compound & method & remark & DC dielectric constant \\
\hline
glassy hafnium zirconium aluminum oxide (Zr/(Hf+Zr+Al) = 0.11, Al/(Hf+Zr+Al) = 0.09) & DFT (r2SCAN) & a learned potential made the glass & 18.605 \\
glassy tantalum zirconium oxide (Zr/(Ta+Zr) = 0.24) & DFT (r2SCAN) & a learned potential made the glass & 19.993 \\
glassy zinc tin aluminum tungsten oxide (Sn/(Zn+Sn+Al+W) = 0.23, Al/(Zn+Sn+Al+W) = 0.17, W/(Zn+Sn+Al+W) = 0.14) & DFT (r2SCAN) & a learned potential made the glass & 13.7 \\
glassy Si:H (19 at.% H, mass density 2.269 g cm⁻³) & DFT (r2SCAN) & a learned potential made the glass & 14.828 \\
amorphous Nb32Ta7Te61 oxide & DFT (r2SCAN) & a learned potential made the glass & 26.3 \\
glassy AlSiBON (19.9 at.% Al, 11.4 at.% Si, 9.4 at.% B, 44.5 at.% O and 14.8 at.% N) & DFT (r2SCAN) & a learned potential made the glass & 6.881 \\
glassy zirconium titanium bismuth oxide (Ti/(Zr+Ti+Bi) = 0.39, Bi/(Zr+Ti+Bi) = 0.11) & DFT (r2SCAN) & a learned potential made the glass & 26.0 \\
amorphous In82Zn13Sn5 oxide & DFT (r2SCAN) & a learned potential made the glass & 18.177 \\
glassy hafnium silicon barium aluminum oxide (Si/(Hf+Si+Ba+Al) = 0.14, Ba/(Hf+Si+Ba+Al) = 0.13, Al/(Hf+Si+Ba+Al) = 0.06) & DFT (r2SCAN) & a learned potential made the glass & 14.7 \\
amorphous Ta59Nb36Ba5 oxide & DFT (r2SCAN) & a learned potential made the glass & 21.379 \\
glassy tantalum magnesium hafnium oxide (Mg/(Ta+Mg+Hf) = 0.25, Hf/(Ta+Mg+Hf) = 0.24) & DFT (r2SCAN) & a learned potential made the glass & 18.3 \\
glassy hafnium silicon lanthanum oxide (Si/(Hf+Si+La) = 0.25, La/(Hf+Si+La) = 0.12) & DFT (r2SCAN) & a learned potential made the glass & 16.027 \\
glassy Ge–As–Sb–Se (11 at.% Ge, 18 at.% As, 15 at.% Sb and 56 at.% Se) & DFT (r2SCAN) & a learned potential made the glass & 14.453 \\
glassy HfYAlON (21.8 at.% Hf, 12.1 at.% Y, 6.5 at.% Al, 35.8 at.% O and 23.8 at.% N) & DFT (r2SCAN) & a learned potential made the glass & 20.416 \\
glassy zinc aluminum oxide (Al/(Zn+Al) = 0.36) & DFT (r2SCAN) & a learned potential made the glass & 9.837 \\
glassy (Zr$_{0.61}$Hf$_{0.39}$)O$_{2}$ & DFT (r2SCAN) & a learned potential made the glass & 21.1 \\
glassy zinc zirconium gallium oxide (Zr/(Zn+Zr+Ga) = 0.21, Ga/(Zn+Zr+Ga) = 0.11) & DFT (r2SCAN) & a learned potential made the glass & 16.240 \\
glassy aluminum zinc silicon oxide (Zn/(Al+Zn+Si) = 0.37, Si/(Al+Zn+Si) = 0.06) & DFT (r2SCAN) & a learned potential made the glass & 9.465 \\
glassy tantalum titanium scandium oxide (Ti/(Ta+Ti+Sc) = 0.15, Sc/(Ta+Ti+Sc) = 0.14) & DFT (r2SCAN) & a learned potential made the glass & 20.897 \\